r2SCAN+U+rVV10 gives YMnCl6 (space group C2) a cell volume (16 atoms) of 417.6 Å³.
DFT (r2SCAN) predicts that orthorhombic Al1 Fe1 Y1 (space group Amm2) has a cell volume (Z = 8) of 445.7 Å³ and a volume per atom of 18.57 Å³.
DFT (PBEsol) predicts that TaNb3Ru4Sb4 (space group P-43m) has a unit cell volume of 229.5 Å³ and a number of atoms in the cell of 12.
DFT (r2SCAN) gives triclinic O5 Sr1 Te1 Ti1 (space group P-1) a volume of the unit cell (16 atoms) of 231.5 Å³.
DFT (r2SCAN) predicts that tetragonal Ge2 Pd2 Sr1 (space group I4/mmm) has a cell volume of 199.2 Å³, a number of atoms in the cell of 10 and a volume per atom of 19.92 Å³.
SevenNet-l3i5+D3(BJ) (machine-learned potential) gives trigonal C6 N6 Na1 Pt1 Rb1 (space group P312) a cell volume (Z = 1) of 298.1 Å³.
DFT (r2SCAN) predicts that Ni3PtAl8 (space group Pm-3m) has a volume of the conventional unit cell of 186.0 Å³ and a number of atoms in the cell of 12.
MACE-MPA-0 (machine-learned potential) predicts that monoclinic Co5 Fe2 Ni3 (space group C2/m) has a unit cell volume of 223.4 Å³ and a number of atoms in the cell of 20.
DFT (PBEsol) predicts that antiferroelectric KCN has a unit cell volume (6 atoms) of 133.2 Å³ and a volume per atom of 22.20 Å³.
DFT (PBE) gives tetragonal Hf1 O6 Pb2 Ti1 (space group P4/mmm) a volume of the unit cell (10 atoms) of 134.9 Å³.
DFT (r2SCAN) gives orthorhombic Ga1 N3 Sc1 Y1 (space group Imm2) a unit cell volume (Z = 2) of 143.9 Å³.
DFT (r2SCAN) gives HgZn5Se6 (space group P3m1) a conventional cell volume (12 atoms) of 285.3 Å³.
OFR2 predicts that orthorhombic Hf1 O1 Ti2 (space group Cmmm) has a unit cell volume of 114.1 Å³ and a number of formula units Z of 2.
WC predicts that orthorhombic Al5 Au1 Mo1 W1 (space group Pmm2) has a conventional cell volume (8 atoms) of 121.0 Å³.
PET-MAD-S 1.6 (machine-learned potential) predicts that η-AuSn4 (space group Ccce) has a conventional cell volume (20 atoms) of 511.7 Å³.
revPBE predicts that cubic Te1 Zn1 (space group F-43m) has a unit cell volume of 243.3 Å³, a number of atoms in the cell of 8 and a volume per atom of 30.42 Å³.
PET-OMAD-S (machine-learned potential) gives Ge3SnTe4 (space group P4/mmm) a cell volume of 216.1 Å³ and a number of atoms in the cell of 8.
DFT (r2SCAN) gives orthorhombic Ca1 S3 Ta1 (space group Pnma) a conventional cell volume of 397.6 Å³, a number of formula units Z of 4 and a volume per atom of 19.88 Å³.
r2SCAN+D3(BJ) gives rock-salt GaN (space group Fm-3m) a unit cell volume of 74.94 Å³, a number of atoms in the cell of 8 and a volume per atom of 9.367 Å³.
r2SCANh predicts that KOsF6 (space group R-3) has a cell volume V (hexagonal axes, 24 atoms) of 351.1 Å³.
DFT (r2SCAN) gives tetragonal Ag1 Zr2 (space group I4/mmm) a unit-cell volume (6 atoms) of 127.8 Å³ and a volume per atom of 21.29 Å³.
BEEF-vdW predicts that rhombohedral As1 B2 N1 (space group R3m) has a unit cell volume (hexagonal axes) of 239.5 Å³ and a number of atoms in the cell of 24.
SevenNet-l3i5 (machine-learned potential) predicts that tetragonal Mn1 Ta5 (space group P4/mmm) has a volume of the unit cell (6 atoms) of 102.5 Å³.
vdW-DF3-opt2 predicts that tetragonal Cs1 Li1 O4 W1 (space group I-4) has a volume of the unit cell of 283.3 Å³ and a number of formula units Z of 2.
PET-OMat-S (machine-learned potential) predicts that orthorhombic Fe1 Mn1 Ni2 (space group Imm2) has a cell volume (8 atoms) of 88.26 Å³.
r2SCAN+rVV10 gives BaLa5Sb2Te4 (space group P4/mmm) a volume of the unit cell (Z = 1) of 424.1 Å³ and a volume per atom of 35.34 Å³.
DFT (r2SCAN) predicts that tetragonal Ba1 Mg1 O5 Tb2 (space group I4/mcm) has a volume of the unit cell (Z = 4) of 493.9 Å³ and a volume per atom of 13.72 Å³.
PET-OMat-S (machine-learned potential) gives tetragonal Br1 Ce2 Cl1 Se2 (space group P-4m2) a cell volume of 156.8 Å³ and a number of formula units Z of 1.
DFT (PBEsol) gives CaYSe2 (space group P4/mmm) a volume of the conventional unit cell of 95.05 Å³, a number of atoms in the cell of 4 and a volume per atom of 23.76 Å³.
BEEF-vdW gives orthorhombic C4 Ni1 Sc3 (space group Immm) a unit cell volume of 180.2 Å³ and a number of formula units Z of 2.
hybrid DFT (HSE06) gives hexagonal Al3 Ga1 Pd2 Sc3 (space group P-6) a unit cell volume of 159.8 Å³ and a number of atoms in the cell of 9.
DFT (r2SCAN) gives ThFe2Ge2 (space group I4/mmm) a unit-cell volume of 176.4 Å³ and a number of formula units Z of 2.